With r²SCAN+D4, we obtain for ZnSb2O3Cl2 [Pnma, no. 62] a heat of formation of -1.46 eV atom⁻¹.
Calculations on Ta5Hf3C8 [R-3m, no. 166] with r2SCAN yield a heat of formation of -0.93 eV atom⁻¹.